Simulation summary

formula  symmetry  functional  remark  result
Nb2CoAl3  R-3m, No. 166  GGA-PBEsol  -  volume of the conventional unit cell (hexagonal axes) 261.4 Å³; number of formula units Z 3
MoOCl2 (molybdenum oxydichloride)  C2/m, No. 12  r²SCAN  -  unit cell volume (16 atoms) 322.2 Å³
B5AlN4P2  R3, No. 146  HSE  -  unit cell volume (hexagonal axes, 36 atoms) 318.4 Å³
KBrF6 (potassium hexafluorobromate)  R-3, No. 148  GGA-PBEsol  -  conventional cell volume (hexagonal axes) 363.2 Å³; number of formula units Z 3
Ni10SiGe  P-1, No. 2  GGA-PBEsol  -  cell volume 126.6 Å³; number of formula units Z 1; volume per atom 10.55 Å³
Al8SiCN4S2  Amm2, No. 38  MACE-MPA-0 (machine-learned potential)  -  unit cell volume 445.6 Å³; number of atoms in the cell 32
Mg2MnCdSeTe3  Pm, No. 6  MACE-MPA-0 (machine-learned potential)  not the ground state  unit cell volume (Z = 1) 263.7 Å³
YRhInAl4  P4/mmm, No. 123  SevenNet-l3i5 (machine-learned potential)  -  volume of the conventional unit cell (7 atoms) 133.9 Å³
Fe5Si3  Im-3m, No. 229  GGA-PBEsol  -  unit cell volume (16 atoms) 165.1 Å³
HfTa2V3C6  P4/mmm, No. 123  optPBE-vdW  -  cell volume V (Z = 1) 127.1 Å³; volume per atom 10.59 Å³
SnMgO2  P4/nmm  MACE-MPA-0 (machine-learned potential)  doubtful: it relaxed to a cell whose proportions differ from the given one's by over 8%  unit-cell volume 127.3 Å³; number of formula units Z 2
Sc4Ir2In5  P2/m, No. 10  r²SCAN  -  unit cell volume (11 atoms) 232.6 Å³
UGa  P-6m2, No. 187  MACE-MPA-0 (machine-learned potential)  -  conventional cell volume 38.23 Å³; number of atoms in the cell 2
AlBN2  P3m1, No. 156  RPBE  -  unit cell volume 33.71 Å³; number of atoms in the cell 4
Ti4N5  I4/m, No. 87  r2SCAN+SOC  -  unit cell volume 183.1 Å³; number of formula units Z 2
La2Ni3PdSb4  P-4m2, No. 115  r²SCAN  -  unit cell volume (Z = 1) 212.9 Å³
ZnGaN2  P3m1, No. 156  r²SCAN  -  unit cell volume 929.5 Å³; number of formula units Z 19; volume per atom 12.23 Å³
Mg2ZrGeN4  P2/m, No. 10  r²SCAN  -  volume of the unit cell (8 atoms) 84.44 Å³
WMoRuCo  Pmm2, No. 25  MACE-MPA-0 (machine-learned potential)  -  unit cell volume 56.11 Å³; number of atoms in the cell 4; volume per atom 14.03 Å³
Ag3PdNi  P2/m, No. 10  GGA-PBEsol  -  unit cell volume 149.5 Å³; number of atoms in the cell 10
ScPd2Zn3  P4mm  HSE03  -  conventional cell volume (Z = 1) 94.47 Å³
Sc2Zr5Cd9  P4/mmm, No. 123  r²SCAN  -  volume of the conventional unit cell (16 atoms) 343.8 Å³
Y2Ru2Al  I4/mmm  r²SCAN  -  unit-cell volume (Z = 2) 201.7 Å³; volume per atom 20.17 Å³
C12H8N2Te4  P-1, No. 2  r2SCAN+rVV10  -  unit cell volume 333.1 Å³; number of atoms in the cell 26; volume per atom 12.81 Å³